Simulation summary

[r2SCAN] LaAgAu₂Ga₂ in P3̄m1, trigonal: elastic constant (C11) = 165 GPa, elastic constant (C12) = 91.8 GPa, elastic constant (C13) = 63.8 GPa, elastic constant (C33) = 118 GPa, elastic constant (C44) = 28.9 GPa, elastic constant (C14) = 8.9 GPa
[r2SCAN] Y6N5 in C2/m: elastic constant (C46) = -4.3 GPa
[r2SCAN] YCrGe₃ in P6₃/mmc, hexagonal: elastic constant (C11) = 164 GPa, elastic constant (C12) = 84.8 GPa, elastic constant (C13) = 39.3 GPa, elastic constant (C33) = 135 GPa, elastic constant (C44) = 43.9 GPa
[r2SCAN+rVV10] Ca₁₀Bi₃Sb₃ in P6̄2m, hexagonal: elastic constant (C11) = 96.4 GPa, elastic constant (C12) = 24.4 GPa, elastic constant (C13) = 17.4 GPa, elastic constant (C33) = 53.6 GPa, elastic constant (C44) = 22.0 GPa
[r2SCAN+rVV10] K₂TlPaSe₄ in P2/m, monoclinic: elastic constant (C46) = 5.0 GPa
[r2SCAN] NpOSe in P4/nmm, tetragonal: elastic constant (C11) = 222 GPa, elastic constant (C12) = 78.2 GPa, elastic constant (C13) = 79.6 GPa, elastic constant (C33) = 143 GPa, elastic constant (C44) = 69.8 GPa, elastic constant (C66) = 84.1 GPa
[r2SCAN] Na₆(SO₄)₂ClF in Fm3̄m, cubic: elastic constant (C11) = 86.3 GPa, elastic constant (C12) = 27.0 GPa, elastic constant (C44) = 30.1 GPa
[r2SCAN] CaAg₁₀Zn₂ in Fmmm, orthorhombic: elastic constant (C44) = 39.6 GPa, elastic constant (C55) = 19.1 GPa, elastic constant (C66) = 19.1 GPa
[r2SCAN+rVV10] Sr₂ZnSbAs in Cmc2₁, orthorhombic: elastic constant (C44) = 17.0 GPa, elastic constant (C55) = 35.7 GPa, elastic constant (C66) = 35.0 GPa
[r2SCAN] Ba₄Zn₂In in R3̄m, rhombohedral: elastic constant (C11) = 29.7 GPa, elastic constant (C12) = 12.5 GPa, elastic constant (C13) = 7.0 GPa, elastic constant (C33) = 32.5 GPa, elastic constant (C44) = 10.3 GPa, elastic constant (C14) = -0.4 GPa
[r2SCAN] CaMgCu₁₀ in Pmmm, orthorhombic: elastic constant (C44) = 43.9 GPa, elastic constant (C55) = 44.9 GPa, elastic constant (C66) = 47.4 GPa
[r2SCAN] Cr5Te4Se4 in C2/m: elastic constant (C44) = 31.8 GPa, elastic constant (C55) = 26.4 GPa, elastic constant (C66) = 31.4 GPa, elastic constant (C15) = -2.6 GPa, elastic constant (C25) = 0.1 GPa, elastic constant (C35) = 3.3 GPa
[r2SCAN] Ba₃Sr₃Ca₈ in C2/m, monoclinic: elastic constant (C46) = -0.2 GPa
[r2SCAN] Y₂AuIn₈ in P4/mmm, tetragonal: elastic constant (C11) = 96.8 GPa, elastic constant (C12) = 34.9 GPa, elastic constant (C13) = 51.6 GPa, elastic constant (C33) = 91.3 GPa, elastic constant (C44) = 17.9 GPa, elastic constant (C66) = 23.1 GPa
[r2SCAN] Sc₄Pt₃Ag in R3̄m, rhombohedral: elastic constant (C11) = 194 GPa, elastic constant (C12) = 106 GPa, elastic constant (C13) = 101 GPa, elastic constant (C33) = 198 GPa, elastic constant (C44) = 26.4 GPa, elastic constant (C14) = -6.1 GPa
[r2SCAN] Ba₄SrBi₃O₁₂ in Im3̄m, cubic: elastic constant (C11) = 224 GPa, elastic constant (C12) = 54.7 GPa, elastic constant (C44) = 47.1 GPa
[r2SCAN] Fe2Ni8Pd in C2/m: elastic constant (C11) = 332 GPa, elastic constant (C12) = 176 GPa, elastic constant (C13) = 115 GPa, elastic constant (C22) = 266 GPa, elastic constant (C23) = 169 GPa, elastic constant (C33) = 330 GPa
[r2SCAN+U] Mg₁₄MnCrO₁₆ in Pmmm, orthorhombic: elastic constant (C44) = 138 GPa, elastic constant (C55) = 135 GPa, elastic constant (C66) = 148 GPa
[r2SCAN] Y₂Rh₃IrGe₄ in P4̄m2, tetragonal: elastic constant (C11) = 238 GPa, elastic constant (C12) = 113 GPa, elastic constant (C13) = 103 GPa, elastic constant (C33) = 236 GPa, elastic constant (C44) = 73.0 GPa, elastic constant (C66) = 104 GPa
[r2SCAN] La3Ni2Sn3 in Cmcm: elastic constant (C44) = 25.8 GPa, elastic constant (C55) = 45.5 GPa, elastic constant (C66) = 35.2 GPa
[r2SCAN+rVV10] C₁₀H₉AgF₃N₃O₃S in P1̄, triclinic: elastic constant (C45) = 0.8 GPa, elastic constant (C46) = 1.1 GPa, elastic constant (C56) = 1.8 GPa
[r2SCAN] RbLa9Ir4O24 in I4/m: elastic constant (C16) = -7.6 GPa
[r2SCAN] AgNi₆S₈ in R3̄, rhombohedral: elastic constant (C11) = 77.9 GPa, elastic constant (C12) = 34.0 GPa, elastic constant (C13) = 46.2 GPa, elastic constant (C33) = 160 GPa, elastic constant (C44) = 20.9 GPa, elastic constant (C14) = 12.1 GPa
[r2SCAN] Y₂PdGa in P2₁/m, monoclinic: elastic constant (C11) = 118 GPa, elastic constant (C12) = 64.5 GPa, elastic constant (C13) = 57.4 GPa, elastic constant (C22) = 110 GPa, elastic constant (C23) = 74.4 GPa, elastic constant (C33) = 75.9 GPa
[r2SCAN] Hf₂PdGa in Amm2, orthorhombic: elastic constant (C44) = 41.5 GPa, elastic constant (C55) = 76.9 GPa, elastic constant (C66) = 107 GPa
[r2SCAN+U+rVV10] CoSiF6·6H2O in P-1: elastic constant (C44) = 17.6 GPa, elastic constant (C55) = 17.6 GPa, elastic constant (C66) = 16.6 GPa, elastic constant (C14) = -1.1 GPa, elastic constant (C15) = 0.3 GPa, elastic constant (C16) = 0.7 GPa
[r2SCAN] CuCd2(PO4)2 in P-1: elastic constant (C11) = 139 GPa, elastic constant (C12) = 66.5 GPa, elastic constant (C13) = 64.1 GPa, elastic constant (C22) = 120 GPa, elastic constant (C23) = 73.5 GPa, elastic constant (C33) = 140 GPa
[r2SCAN] HfPt₆Ag in P4/mmm, tetragonal: elastic constant (C11) = 308 GPa, elastic constant (C12) = 192 GPa, elastic constant (C13) = 190 GPa, elastic constant (C33) = 309 GPa, elastic constant (C44) = 94.8 GPa, elastic constant (C66) = 99.9 GPa
[r2SCAN] LaMg₄Ir in Pmma, orthorhombic: elastic constant (C44) = 32.1 GPa, elastic constant (C55) = 32.5 GPa, elastic constant (C66) = 46.8 GPa
[r2SCAN+rVV10] Ba₂GaSnS₅ in Cmc2₁, orthorhombic: elastic constant (C44) = 17.2 GPa, elastic constant (C55) = 38.7 GPa, elastic constant (C66) = 32.3 GPa
[r2SCAN] FeIrAs4 in P2/m: elastic constant (C44) = 81.3 GPa, elastic constant (C55) = 148 GPa, elastic constant (C66) = 140 GPa, elastic constant (C15) = -8.6 GPa, elastic constant (C25) = -13.5 GPa, elastic constant (C35) = 14.6 GPa
[r2SCAN] Sr₂Cu₂HfS₅ in C2/m, monoclinic: elastic constant (C11) = 98.2 GPa, elastic constant (C12) = 39.8 GPa, elastic constant (C13) = 48.9 GPa, elastic constant (C22) = 149 GPa, elastic constant (C23) = 30.4 GPa, elastic constant (C33) = 88.9 GPa